DFT results

| Formula | Space group | Theory | Remark | Result |
|---|---|---|---|---|
| Cu3AsS4 | P-43m | r2SCAN | - | cell volume (8 atoms) 145.4 Å³; volume per atom 18.18 Å³ |
| cubic TaRhCoCu | #216 | r2SCAN | - | cell volume 211.8 Å³; number of atoms in the cell 16; volume per atom 13.24 Å³ |
| orthorhombic Ni2PtB | #62 | r2SCAN | - | cell volume (Z = 4) 166.4 Å³ |
| cubic LiCa3 | #221 | PET-OMAD-S (machine-learned potential) | - | cell volume (Z = 1) 145.5 Å³; volume per atom 36.38 Å³ |
| rhombohedral Cu5Ge | #155 | MACE-MPA-0 (machine-learned potential) | - | cell volume (hexagonal axes) 225.8 Å³; number of atoms in the cell 18; volume per atom 12.54 Å³ |
| trigonal Ta3MoN2 | #156 | PBEsol | - | cell volume (6 atoms) 77.60 Å³ |
| ZrNb3Al2C2 | P3m1 | PET-OMAD-S (machine-learned potential) | - | cell volume 119.3 Å³; number of atoms in the cell 8 |
| trigonal AlLuO3 | #156 | PBE | - | cell volume 60.96 Å³; number of formula units Z 1 |
| Y2SiAlC | P4/mmm | PBEsol | - | cell volume (Z = 1) 92.10 Å³; volume per atom 18.42 Å³ |
| rhombohedral ErNbN2 | #166 | r2SCAN | - | cell volume (hexagonal axes) 143.9 Å³; number of formula units Z 3 |
| orthorhombic PdGe2 | #64 | PBEsol | - | cell volume (Z = 8) 410.4 Å³; volume per atom 17.10 Å³ |
| orthorhombic La3W2N7 | #42 | r2SCANh | - | cell volume 666.7 Å³; number of formula units Z 4 |
| tetragonal NaOH | #129 | PBE | - | cell volume 88.92 Å³; number of formula units Z 2; volume per atom 14.82 Å³ |
| monoclinic Au2Al | #12 | SG4 | doubtful: it relaxed to a cell whose proportions differ from the given one's by over 8% | cell volume (12 atoms) 197.4 Å³ |
| tetragonal KNaAl2O4 | #82 | r2SCAN | - | cell volume 213.6 Å³; number of formula units Z 2; volume per atom 13.35 Å³ |
| cubic Ba2TaSnO6 | #225 | r2SCAN+D3(BJ)-ATM | - | cell volume 594.8 Å³; number of formula units Z 4 |